According to r2SCAN+U, the bismuth aluminum chromium oxide Bi2AlCrO6 (R3) (temperature: 600 K) has a frequency at which the normalised accumulated lattice thermal conductivity for 100 nm crystallites reaches 50% of 58 cm^-1 and a frequency at which the normalised accumulated lattice thermal conductivity for 100 nm crystallites reaches 90% of 287 cm^-1. At the r2SCAN+rVV10 level, C3H6BiI2NS2 (C2/c) shows a V_zz(N) of -6.63 ×10²¹ V/m², a η_Q(N) of 0.08, a modulus of the nitrogen nuclear quadrupole coupling e²Qq/h of 3.28 MHz, a highest nuclear quadrupole resonance frequency of nitrogen of 2.53 MHz, a V_zz(Bi) of -22.3 ×10²¹ V/m² and a η_Q(Bi) of 0.34. At the r2SCAN with HSE06 band edges level, Pd on Na's site in Na2PdO2 (Immm) (in the growth that favours it most) shows a formation energy ΔE_f with the Fermi level at the center of the bandgap of 1.10 eV. At the r2SCAN+rVV10 with HSE06 band edges level, the point defect H_i in GeS2 (P4_2/nmc) shows an unpaired electron number in the q = +1 state of 0.00, an unpaired electron number in the q = 0 state of 1 and an unpaired electron number in the q = -1 state of 0.00. At the HSE level, the SiTe2 (100) surface (Ibam) (top layer Te, then Si, from the bulk band edges) shows a VBM depth below vacuum of 5.38 eV. According to r2SCAN+rVV10, Rb5SI2Br (Cmcm) has a Bader partial charge averaged over Rb sites of 0.80 e, a Bader partial charge averaged over S sites of -1.52 e, a Bader partial charge averaged over I sites of -0.83 e and a Bader partial charge averaged over Br sites of -0.84 e. According to r²SCAN, the francium iridium oxide Fr5IrO6 (C2/m) has an iridium 5d density of states at the Fermi energy per eV per iridium atom of 1.71 and an oxygen 2p density of states at the Fermi energy per eV per oxygen atom of 0.53. According to r2SCAN+U, ordered spinel Li2NiMn3O8 has a modulus of the nickel nuclear quadrupole coupling e²Qq/h of 4.93 MHz, a highest nuclear quadrupole resonance frequency of nickel of 2.46 MHz, a V_zz(Mn) of -1.53 ×10²¹ V/m², a η_Q(Mn) of 0.74, a modulus of the manganese nuclear quadrupole coupling e²Qq/h of 12.2 MHz and a highest nuclear quadrupole resonance frequency of manganese of 3.37 MHz. According to r²SCAN, the (100) surface of yttrium cobalt indium germanide Y4Co2InGe4 (C2/m) (top layer In, then Ge) has a vacuum work function of 4.20 eV. According to HSE, the gold arsenide AuAs (P4_2/mmc) has a calculated band gap of 0.00 eV. According to r2SCAN with HSE06 band edges, the point defect Hf_Ca in ordered Sr0.25Ca0.75HfO3 (Pm) (1a (0.48, 0, 0.51)) (remark: further charges may be stable) has an unpaired electron number in the q = +2 state of 0.00, an unpaired electron number in the q = +1 state of 1 and an unpaired electron number in the q = 0 state of 0.00. At the PET-OMat-S (machine-learned potential) level, intermetallic MnAu5 (Cmmm) (cell parameters taken from MnPd5) shows a min. optical phonon freq. at Γ (imag. as negative) of 91.32 cm^-1. At the N12-SX level, the point defect Si_Bi (site 2 of 2) in lanthanum scandium bismuth oxide LaScBi2O6 (R3) (site fraction 1/6) (remark: doubtful: the cells may differ in a second way, such as a distortion that only some of them made, so their differences needn't come from the stated change) shows a calculated maximum gap around the Fermi energy of 1.698 eV and a calculated ε(lowest unoccupied) − ε(highest occupied) of 0.000 eV. According to r²SCAN, the intermetallic DyCu4Zn2 (101) surface (I4/mmm) has a surface energy γ of 1.50 J/m2. At the r²SCAN level, intermetallic GdPtSn (Pnma) shows a stiffness matrix element C11 of 167 GPa, a stiffness matrix element C12 of 67.4 GPa, a stiffness matrix element C13 of 70.0 GPa, a stiffness matrix element C22 of 179 GPa, a stiffness matrix element C23 of 123 GPa and a stiffness matrix element C33 of 182 GPa. At the DFT-LDA level, Co4AsP3SeS3 (R3) (remark: doubtful: it includes the strain energy of another functional's geometry) shows an E_form of -0.69 eV/atom. According to PBEsol+DMFT, the intermetallic SrNiCu2 (10-10) surface (R-3m) (3.6 Å thick film) has a calculated band gap of 0.00 eV. At the HSE level, the (001) surface of rubidium sodium titanium oxide Rb3NaTiO4 (P2_1/c) (top layer Rb, then O, Rb and RbNa, from the bulk band edges) shows an E_vac − E_CBM of -0.58 eV. At the r²SCAN level, BaInF6 (P2/c) shows a modulus of the indium nuclear quadrupole coupling e²Qq/h of 199 MHz and a highest nuclear quadrupole resonance frequency of indium of 33.1 MHz. At the HSE06 + spin-orbit coupling level, electrons in LiNbO3-type PbZnO3 shows a Seebeck coefficient at 600 K and a carrier concentration of 1e+18 cm⁻³ of -376 μV/K, a Seebeck coefficient at 600 K and a carrier concentration of 1e+19 cm⁻³ of -190 μV/K and a Seebeck coefficient at 600 K and a carrier concentration of 1e+20 cm⁻³ of -60 μV/K. According to r²SCAN, intermetallic HfVCo (Amm2) has a calculated band gap of 0.00 eV. At the r2SCAN+rVV10 level, KSn3As3 (Pnma) shows a V_zz(K) of -0.84 ×10²¹ V/m², a η_Q(K) of 0.75, a modulus of the potassium nuclear quadrupole coupling e²Qq/h of 1.23 MHz and a highest nuclear quadrupole resonance frequency of potassium of 0.668 MHz. At the r2SCAN+rVV10 level, Sn2(OH)2Cl6·5H2O (C2/c) shows an average Bader volume of Sn of 11.3 Å3, an average Bader volume of O of 16.5 Å3, an average Bader volume of H of 2.0 Å3 and an average Bader volume of Cl of 33.3 Å3. According to r²SCAN, the sodium beryllium hydride Na2BeH4 (Pnma) has a V_zz(Be) of -0.082 ×10²¹ V/m², a η_Q(Be) of 0.74, a modulus of the beryllium nuclear quadrupole coupling e²Qq/h of 0.105 MHz and a highest nuclear quadrupole resonance frequency of beryllium of 0.057 MHz. According to r²SCAN, intermetallic MgZrCu3 (Cmcm) has a hyperbolic window width of 0.00 eV and an average imaginary part of the interband relative permittivity (800–2500 nm) of 56. According to r²SCAN, the calcium phosphide Ca3P4 (Fdd2) has an energy separation between the two highest valence bands of 0.19 eV. At the r2SCAN+rVV10 level, C14H15IO4S (P-1) shows an electron occupation of the 3p subshell per sulfur atom of 2.8, a sulfur 3p band centre (filled states only, valence band top at zero) of -4.85 eV, an electron occupation of the 5p subshell per iodine atom of 4.9 and an iodine 5p band centre (filled states only, valence band top at zero) of -1.54 eV. According to r2SCAN+rVV10, MgIn2SiP4 (I-4) has a calculated band gap of 1.68 eV. At the r2SCAN with HSE06 band edges level, the point defect Cl_S in cadmium beryllium sulfide CdBeS2 (Pna2_1) (4a site, fractional coordinates 0.05, 0.6, 0.66, growth limit where the defect forms most readily) shows an E_f(q = +1, E_F = E_VBM) of -1.35 eV and an E_f(q = -1, E_F = E_VBM) of 4.92 eV. At the HSE06+BSE level, ordered RbLiSe0.5Te0.5 (P4mm) shows an index of refraction n at a wavelength of 589 nm accounting for electron-hole attraction of 2.446. At the r²SCAN level, CaPuO2Br (P2_1/m) shows a calculated band gap of 0.67 eV. At the r2SCAN+rVV10 level, the palladium oxide PdO2 (R-3m) shows a m_e* in the ab plane of 0.84 m0 and an electron effective mass along [001] of 0.96 m0.